Crystal	Symmetry	Method	Result
CaMg₂Cu₂	I4/mmm, #139	r²SCAN	conventional cell volume (Z = 2) 204.4 Å³
Li2CdSnS4	I-42m	vdW-DF3-opt2	conventional cell volume (16 atoms) 358.5 Å³; volume per atom 22.41 Å³